{"formula": "VMnNiGa", "sg": "#216", "xc": "r²SCAN", "density [g/cm³]": 8.237, "mean distance to the nearest neighbour [Å]": 2.485, "mean distance from Mn to its 8 nearest neighbours [Å]": 2.485, "mean distance from Ni to its 8 nearest neighbours [Å]": 2.485}
{"formula": "BaNiPdSb₂", "sg": "#119", "xc": "r²SCAN", "density [g/cm³]": 7.55}
{"formula": "amorphous silicon magnesium oxide (Si₀.₈₂Mg₀.₁₈O₁.₈₂)", "xc": "a learned potential", "density [g/cm³]": 2.264, "number density [atoms/nm³]": 68.034, "mean coordination of the cations": 4.079}
{"formula": "TaV₂S₆", "sg": "#148", "xc": "rVV10", "density [g/cm³]": 4.664, "mean distance to the nearest neighbour [Å]": 2.414, "lattice constant a [Å]": 5.801, "lattice constant c [Å]": 17.41, "mean distance from the Ta site to its 6 nearest neighbours [Å]": 2.460}
{"formula": "Au₂Al₃Si₅", "sg": "#15", "xc": "r²SCAN", "density [g/cm³]": 5.28, "energy above competing phases [meV/atom]": 42, "cohesive energy [eV/atom]": 4.28, "states at Fermi level [per eV per atom]": 0.16}
{"formula": "amorphous aluminum silicon magnesium strontium oxide (Si/(Al+Si+Mg+Sr) = 0.26, Mg/(Al+Si+Mg+Sr) = 0.19, Sr/(Al+Si+Mg+Sr) = 0.14)", "xc": "r2SCAN+rVV10", "remark": "a learned potential made the glass", "density [g/cm³]": 3.09}
{"formula": "amorphous Zn52Ga48 oxide", "xc": "r2SCAN+rVV10", "remark": "a learned potential made the glass", "density [g/cm³]": 5.257, "Young's modulus [GPa]": 92.807, "mean coordination of the cations": 4.280, "mean bond length [Å]": 1.928, "formation energy [eV/atom]": -1.786}
{"formula": "W₂Si", "sg": "#140", "xc": "r²SCAN", "density [g/cm³]": 15.20, "energy above competing phases [meV/atom]": 21, "cohesive energy [eV/atom]": 7.00, "states at Fermi level [per eV per atom]": 0.54}
{"formula": "CaIr₂P₂", "sg": "#154", "xc": "r²SCAN", "density [g/cm³]": 9.07, "energy above competing phases [meV/atom]": -28, "cohesive energy [eV/atom]": 5.64}
{"formula": "Zr₂CoNi", "sg": "#11", "xc": "r²SCAN", "density [g/cm³]": 7.62}
{"formula": "K4U3Se9", "sg": "P321", "xc": "r2SCAN+rVV10", "density [g/cm³]": 5.18, "energy above competing phases [meV/atom]": 50, "cohesive energy [eV/atom]": 4.34}
{"formula": "LaHf₂Ir₂", "sg": "#139", "xc": "r²SCAN", "density [g/cm³]": 13.04, "energy above competing phases [meV/atom]": -15, "cohesive energy [eV/atom]": 7.08, "states at Fermi level [per eV per atom]": 0.84}